DFT results

When Lu$_3$TaO$_7$ (C222$_1$) is calculated with MACE-MPA-0 (machine-learned potential), the conventional cell volume is 565.4 Å³ and the number of atoms in the cell is 44.

When Ti$_6$MoAlC$_4$ (P$\bar{6}$m2) is calculated with SOGGA, the cell volume V (12 atoms) is 146.3 Å³.

We ran PET-OMAD-S+D3(BJ) (machine-learned potential) on ordered Cd$_{0.25}$Zn$_{0.75}$WO$_4$ (P2) and found that its volume of the unit cell is 267.5 Å³, its number of atoms in the cell is 24 and its volume per atom is 11.14 Å³.

When Ca2Ni7P4 (Pmn21) is calculated with GGA-PBE, the volume of the conventional unit cell (26 atoms) is 350.0 Å³ and the volume per atom is 13.46 Å³.

We ran r²SCAN on Pd$_5$Sn$_3$ (Cmmm) and found that its volume of the conventional unit cell (16 atoms) is 274.1 Å³.

We ran LDA on Si$_2$GeN$_4$ (P2$_1$/m) and found that its unit-cell volume is 153.4 Å³ and its number of atoms in the cell is 14.

When Fr$_2$Rb$_2$Se (R$\bar{3}$m) is calculated with GGA-PBEsol, the conventional cell volume (hexagonal axes) is 992.6 Å³ and the number of atoms in the cell is 15.

When Nb3VMo4 (P4/mmm) is calculated with r²SCAN, the unit cell volume (8 atoms) is 128.8 Å³ and the volume per atom is 16.09 Å³.

We ran GGA-PBE on Ga$_3$AlO$_6$ (R3) and found that its unit-cell volume (hexagonal axes) is 292.5 Å³ and its number of formula units Z is 3.

We ran PET-OMat-S (machine-learned potential) on La4CoPd3Ge4N4 (I-42m) and found that its volume of the conventional unit cell (32 atoms) is 555.0 Å³.

We ran rVV10 on Ta$_2$Te$_3$ (P2$_1$/m) and found that its unit cell volume (10 atoms) is 272.0 Å³ and its volume per atom is 27.20 Å³.

We ran r²SCAN on V2RuIr (Cmcm) and found that its unit-cell volume (16 atoms) is 217.0 Å³.

We ran SCAN+rVV10 on BiRb2KF6 (R3) and found that its cell volume V (hexagonal axes, 30 atoms) is 624.5 Å³ and its volume per atom is 20.82 Å³.

We ran PET-OMAD-S (machine-learned potential) on ordered CaY$_2$Hf$_{0.5}$Ti$_{0.5}$P$_4$ (C2/m) and found that its unit-cell volume is 660.1 Å³, its number of atoms in the cell is 32 and its volume per atom is 20.63 Å³.

We ran PET-MAD-S 1.6 (machine-learned potential) on orthorhombic ruthenium diboride and found that its unit cell volume (6 atoms) is 53.73 Å³.

We ran GGA-PBEsol on CuIn$_2$ (Fm$\bar{3}$m) and found that its unit cell volume is 245.1 Å³ and its number of atoms in the cell is 12.